Simulation summary

Crystal	Symmetry	Method	Average volume per atom [Å^3/atom]
Ca2 I1 O6 Rb1	R3̄	DFT (PBEsol)	15.6
Br5 Cs2 In1	P4/mmm	optB88-vdW	40.8